Calculated properties

compound  symmetry  method  lightness (L*)  CIELAB red-green coordinate a*  b*  chroma C*
Sc2HfZn3  P4/mmm  r²SCAN  77  -1  4  4
Zr3NiRh2  Cmmm  r²SCAN  70  8  2  9
Ca2Rh3P3  Immm  r²SCAN  76  4  2  4
V2WOs  Fm-3m  r²SCAN  81  -2  1  2
Ba4Pt2Bi5  P2/m  r2SCAN+rVV10  73  0.00  2  2
Sr3Ni2As4  C2/m  r²SCAN  72  0.00  5  5
Y4ZnS2  Cmcm  r²SCAN  70  0.00  2  2
YIr2  P63/mmc  r²SCAN  83  0.00  3  3
Li3ScCd4  P4/mmm  r²SCAN  83  2  -5  5
LuRh3B2  P6/mmm  r²SCAN  78  0.00  6  6
La2CuSi3  Fmmm  r²SCAN  73  3  2  3
Y3Zr2N4  P-3m1  r2SCAN+rVV10  78  -9  27  28